Simulation summary

At the DFT-r2SCAN level, NaLi2TiF8 in P2/m shows an E_VBM − E_VBM(opposite spin) of 0.16 eV and an absolute difference between majority- and minority-spin CBM energies of 2.95 eV.
At the r²SCAN+rVV10 level, C16H14Ag2CuN6 in C2/c shows an E_VBM − E_VBM(opposite spin) of 0.01 eV and an absolute difference between majority- and minority-spin CBM energies of 1.63 eV.